First-principles data

| Formula | Space group | Functional | Mean bond length at the Au site for 4-fold coordination [Å] |
|---|---|---|---|
| AgAuSe6Sr2Y2 | Amm2 | HSE06 | 2.621 |